Simulation summary

V2AuSn (I4/mmm) by r²SCAN → bulk modulus 126 GPa
Ba3MnHf2O9 (P-3m1) by r2SCAN+U → bulk modulus 170 GPa
NaVO(AsO4) (P21/c) by r2SCAN+U → bulk modulus 88 GPa
cesium manganese tribromide (CsMnBr3) (P63/mmc) by MS2 → bulk modulus 14 GPa
NbO2 (C2/m) by r²SCAN → bulk modulus 181 GPa; vs measured: NbO2 (tetragonal, I41/a): bulk modulus 235.42 GPa (296 K, adiabatic, Hill average from single-crystal constants, ultrasonic pulse)
Ba2PbBi2 (Immm) by r2SCAN+rVV10 → bulk modulus 36 GPa
Ba4AsBiO (I4mm) by PET-OMAD-S (machine-learned potential) → bulk modulus 32 GPa
Ba6AsP2 (C2/m) by r2SCAN+rVV10 → bulk modulus 14 GPa